Computed values

When Pt₂In₂Te₅ (space group P3̄) is calculated with r2SCAN+rVV10, the cell volume (Z = 8) is 2146 Å³ and the volume per atom is 29.81 Å³.
We ran r2SCAN+rVV10 on NiP₂S₆ (space group C2) and found that its volume of the unit cell is 360.0 Å³ and its number of atoms in the cell is 18.
We ran r2SCAN on LiTiB₃ (space group R3̄m) and found that its conventional cell volume (hexagonal axes, 30 atoms) is 293.4 Å³.
When CuAl₂SiBS₇ (space group P3₁) is calculated with r2SCAN, the volume of the unit cell is 765.4 Å³ and the number of formula units Z is 3.
When SrPbHf₂O₆ (space group P4/mmm) is calculated with SevenNet-0+D3(BJ) (machine-learned potential), the volume of the unit cell (Z = 1) is 140.4 Å³.
We ran PBE on Li₂EuCu₂Ge₂ (space group R3̄m) and found that its volume of the conventional unit cell (hexagonal axes, Z = 3) is 370.9 Å³ and its volume per atom is 17.66 Å³.
We ran r2SCAN on SrNi₂C₂ (space group Amm2) and found that its unit cell volume (20 atoms) is 263.6 Å³ and its volume per atom is 13.18 Å³.
We ran HSE06 on NbNS (space group R-3m) and found that its unit cell volume (hexagonal axes, Z = 6) is 308.0 Å³.
We ran SevenNet-0 (machine-learned potential) on NaBa₂AgBr₆ (space group R3) and found that its conventional cell volume (hexagonal axes, Z = 3) is 1110 Å³.
We ran PBEsol on rock-salt VH (space group Fm3̄m) and found that its unit cell volume (8 atoms) is 59.38 Å³ and its volume per atom is 7.423 Å³.
We ran r2SCAN+rVV10 on Bi₂TaO₅ (space group Immm) and found that its volume of the unit cell is 264.0 Å³, its number of atoms in the cell is 16 and its volume per atom is 16.50 Å³.
We ran vdW-DF-C09 on SnO₂ (space group C2/m) and found that its unit-cell volume is 263.8 Å³ and its number of atoms in the cell is 18.